compound & space group & system & theory & remark & result \\
\hline
ordered RhIn$_{0.5}$Ga$_{0.5}$ & P4/mmm & - & r2SCAN & - & average Bader volume per Rh atom 17.2 Å3; average Bader volume per In atom 13.7 Å3; average Bader volume per Ga atom 12.2 Å3 \\
LaPdSn & P$\bar{6}$2m & - & r2SCAN & - & lowest zone-center optical phonon frequency (negative if imaginary) 76.47 cm⁻¹ \\
Ca3Hf2TiAs6 & C2/m & - & r2SCAN & - & unscreened free-electron (Drude) plasma energy 2.24 eV; lowest unscreened intraband plasma energy over electric-field directions 1.88 eV; lowest plasmon energy ħω_pl 16.89 eV; percentage of solar radiation absorbed by an opaque slab 58 %; luminous transmittance of a 10 nm thick film 44 %; width of the energy range where the principal components of Re ε differ in sign 0.00 eV \\
TiSi$_3$C$_4$ & P3m1 & - & PET-OMat-S (machine-learned potential) & - & lowest zone-center optical phonon frequency (negative if imaginary) 114.5 cm⁻¹ \\
TeO$_2$ & P$\bar{1}$ & electrons in the conduction band & r2SCAN + spin-orbit coupling & - & Seebeck coefficient α for a doping density of 1e+18/cm³ at 300 K -544 uV/K; Seebeck coefficient α for a doping density of 1e+19/cm³ at 300 K -349 uV/K; Seebeck coefficient α for a doping density of 1e+20/cm³ at 300 K -175 uV/K; Seebeck coefficient α for a doping density of 1e+21/cm³ at 300 K -74 uV/K \\
ordered Cs$_2$Rb$_{0.5}$Na$_{0.5}$Sb & P$\bar{6}$m2 & - & r2SCAN+rVV10 & - & calculated E$_g$^dir (with SOC) 0.50 eV \\
Al5As3Sb2 & R3m & neutral As-on-Al antisite (site 5 of 5), 40-atom cell, from the pure elements & mBEEF & doubtful: it includes the strain energy of another functional's geometry & ΔE$_f$ 2.22 eV \\
SrAsS3 & P21/c & - & r2SCAN+rVV10 & - & single-crystal elastic constant C11 45.9 GPa; single-crystal elastic constant C12 24.3 GPa; single-crystal elastic constant C13 24.0 GPa; single-crystal elastic constant C22 50.3 GPa; single-crystal elastic constant C23 27.1 GPa; single-crystal elastic constant C33 52.3 GPa \\
Cu$_2$CdSiSe$_2$S$_2$ & Fmm2 & free holes & r2SCAN + spin-orbit coupling & The undoped crystal's own electrons and holes change the coefficient by 10 μV/K or more up to 10¹⁸ per cm³ at 900 K, and the second set's often at heavier doping and lower temperature too. Those values hang on the gap, and on giving electrons and holes the same relaxation time. r2SCAN usually makes a gap too narrow. HSE06 gives these bands a gap of 1.86 eV & Seebeck coefficient α for a doping density of 1e+18/cm³ at 600 K 752 uV/K; Seebeck coefficient α for a doping density of 1e+19/cm³ at 600 K 554 uV/K; Seebeck coefficient α for a doping density of 1e+20/cm³ at 600 K 359 uV/K; Seebeck coefficient α for a doping density of 1e+21/cm³ at 600 K 184 uV/K \\
MnOsAl & P4/nmm & -2% [100] uniaxial strain & MS2 & - & calculated electronic band gap 0.00 eV \\
Zr$_6$Rh$_7$Al$_{16}$ & Fm$\bar{3}$m & - & r2SCAN & has imaginary modes & largest imaginary phonon frequency -37 cm⁻¹; phonon cut-off frequency ν$_{max}$ 396 cm⁻¹ \\
YScOSe$_2$ & P4/nmm & - & r2SCAN & - & compression modulus 79 GPa \\
BaCaGdSbO$_6$ & C2/c & - & r2SCAN & - & average gadolinium spin moment with its induced spin polarisation included 7 μ_B \\
Si$_2$HCl$_5$ & P2$_1$/c & - & HSEsol & - & electron band mass 1.95 m_e \\
MnP$_4$O$_{11}$ & P2$_1$/c & - & r2SCAN+U & - & closest P–O contact distance 1.45 Å; closest Mn–O contact distance 2.15 Å \\
Ba$_4$AgZr$_3$O$_{12}$ & Im$\bar{3}$m & - & r2SCAN & - & ε$_2$ at 0.5 eV excluding the intraband (Drude) term 12; ε$_2$ at 0.75 eV excluding the intraband (Drude) term 5.4; ε$_2$ at 1 eV excluding the intraband (Drude) term 0.44; ε$_2$ at 1.25 eV excluding the intraband (Drude) term 0.48; ε$_2$ at 1.5 eV excluding the intraband (Drude) term 1.6; ε$_2$ at 2 eV excluding the intraband (Drude) term 2.3 \\